Within r²SCAN+rVV10, PdBrCl (P3m1) is found to have a unit cell volume of 229.0 Å³ and a number of formula units Z of 3.
Hg2 Mg3 S6 Zn1 (P3m1, no. 156) was studied in DFT (PBEsol), where its volume of the conventional unit cell equals 274.8 Å³ and its number of formula units Z equals 1.
Within SevenNet-0 (machine-learned potential), CuAu-ordered GaAlAs₂ is found to have a unit cell volume of 94.58 Å³ and a number of formula units Z of 1.
Ga1 Pd2 Pt3 (Cm, no. 8) was studied in r2SCAN meta-GGA, where its volume of the conventional unit cell equals 537.5 Å³, its number of formula units Z equals 6 and its volume per atom equals 14.93 Å³.
C2 Nb1 Sc1 (R-3m, no. 166) was studied in r2SCAN meta-GGA, where its volume of the conventional unit cell (hexagonal axes) equals 141.2 Å³ and its number of atoms in the cell equals 12.
Mg1 O4 Y2 (Cmce, no. 64) was studied in MS1, where its conventional cell volume (Z = 4) equals 346.1 Å³.
Ag4 Hg3 O14 Y6 (P6₃/m, no. 176) was studied in r2SCAN meta-GGA, where its conventional cell volume (Z = 2) equals 939.1 Å³.
Within r²SCAN+rVV10, Cs2Ba17Ti2O20 (P4mm) is found to have a unit cell volume of 1024 Å³ and a number of atoms in the cell of 41.
Within rev-vdW-DF2, In1 Sb1 Se1 (Pnma, no. 62) is found to have a unit cell volume (Z = 4) of 356.2 Å³.
Within DFT (PBEsol), Ag2 Ni1 Sn1 (Pm, no. 6) is found to have a unit cell volume of 130.5 Å³, a number of formula units Z of 2 and a volume per atom of 16.32 Å³.
tetragonal AgInSe₂ was studied in DFT (PBE), where its unit cell volume (16 atoms) equals 463.2 Å³ and its volume per atom equals 28.95 Å³.
Within r²SCAN+D3(BJ), Nb1 Se2 (P6₃/mmc, no. 194) is found to have a unit-cell volume (Z = 4) of 260.9 Å³.
Within DFT (PBEsol), La1 Nb1 O3 (Pm-3m, no. 221) is found to have a volume of the conventional unit cell (Z = 1) of 64.77 Å³.
Within rev-vdW-DF2, Br2 H1 Pm1 (P6₃/mmc, no. 194) is found to have a unit cell volume of 187.8 Å³, a number of atoms in the cell of 8 and a volume per atom of 23.47 Å³.
Within PET-OMat-S (machine-learned potential), CrW3CN3 (P3m1) is found to have a cell volume (8 atoms) of 79.25 Å³.
Ir2 Zn1 Zr2 (Immm, no. 71) was studied in r2SCAN meta-GGA, where its conventional cell volume (10 atoms) equals 178.8 Å³.
Within r2SCAN meta-GGA, Cu1 La2 N1 Pt1 (P4/mmm, no. 123) is found to have a cell volume V (Z = 1) of 100.5 Å³.
Co1 Ge3 La1 (I4mm, no. 107) was studied in r²SCANh, where its unit-cell volume (Z = 2) equals 183.6 Å³.
Ba3 H2 Ni4 P4 (P4mm, no. 99) was studied in r2SCAN meta-GGA, where its cell volume (26 atoms) equals 477.1 Å³ and its volume per atom equals 18.35 Å³.
rocksalt RbBr (Fm-3m, no. 225) was studied in DFT (PBEsol), where its conventional cell volume (Z = 4) equals 320.2 Å³.
Within PET-OMat-S (machine-learned potential), Ge2 Hf3 (P4/mbm, no. 127) is found to have a cell volume (10 atoms) of 189.6 Å³.
Within r²SCAN+U, cubic Rb₂MnF₆ is found to have a unit-cell volume of 607.3 Å³, a number of formula units Z of 4 and a volume per atom of 16.87 Å³.
Co1 Ge2 Ir2 Pt1 Si6 (Pm, no. 6) was studied in HSE06 hybrid DFT, where its cell volume equals 181.1 Å³ and its number of formula units Z equals 1.
Within r2SCAN meta-GGA, Rb2PaTe3O12 (R-3m) is found to have a cell volume (hexagonal axes, 54 atoms) of 892.6 Å³.
Ca1 Fe2 O4 (I4₁/amd, no. 141) was studied in r²SCAN+U, where its volume of the unit cell equals 341.6 Å³, its number of formula units Z equals 4 and its volume per atom equals 12.20 Å³.
TlLa4AlTiTa4O20 (P-1) was studied in r2SCAN meta-GGA, where its volume of the conventional unit cell (Z = 1) equals 464.1 Å³.
Within r2SCAN meta-GGA, B2 Mg1 N4 Si1 (I-42m, no. 121) is found to have a unit cell volume of 128.9 Å³ and a number of atoms in the cell of 16.
Within DFT (PBEsol), TiCo2Be (Fm-3m) is found to have a unit cell volume of 168.2 Å³, a number of atoms in the cell of 16 and a volume per atom of 10.51 Å³.
Within r2SCAN meta-GGA, AgSn (I4/m) is found to have a unit-cell volume of 360.7 Å³ and a number of formula units Z of 8.
Within DFT (PBEsol), Cr1 Zn3 Zr4 (P4/mmm, no. 123) is found to have a unit cell volume of 140.0 Å³ and a number of formula units Z of 1.
Within r²SCAN+U, Mn6 O9 Y2 (C2/m, no. 12) is found to have a unit cell volume of 432.5 Å³ and a number of formula units Z of 2.
SnSiO4 (P63mc) was studied in SevenNet-0 (machine-learned potential), where its unit cell volume (12 atoms) equals 274.1 Å³.